Formula & Space group & Method & Remark & Result \\
\hline
cubic InIrBe$_{4}$ & F-43m & SevenNet-0+D3(BJ) (machine-learned potential) & - & unit cell volume 246.2 Å³; number of formula units Z 4 \\
rhombohedral Bi$_{2}$Se$_{3}$ & - & PBE+D3(BJ) & - & unit cell volume (hexagonal axes) 422.9 Å³; number of formula units Z 3; volume per atom 28.19 Å³ \\
monoclinic In$_{2}$SSe$_{2}$ & Cc & DFT (PBEsol) & - & unit cell volume (20 atoms) 557.9 Å³; volume per atom 27.89 Å³ \\
tetragonal NiFeMn & I4mm & DFT (PBEsol) & doubtful & unit cell volume 62.43 Å³; number of atoms in the cell 6 \\
tetragonal RbF$_{2}$ & I4/mmm & PET-MAD-S 1.6 (machine-learned potential) & - & unit cell volume (Z = 2) 114.7 Å³ \\
trigonal InBPSb & P3m1 & DFT (PBEsol) & - & unit cell volume 85.61 Å³; number of atoms in the cell 4; volume per atom 21.40 Å³ \\
monoclinic In$_{2}$K$_{2}$Te$_{3}$ & C2/m & r2SCAN+rVV10 & - & unit cell volume (Z = 4) 1043 Å³ \\
hexagonal La2O3 & P-3m1 & SevenNet-0 (machine-learned potential) & - & unit cell volume (5 atoms) 83.08 Å³; volume per atom 16.62 Å³ \\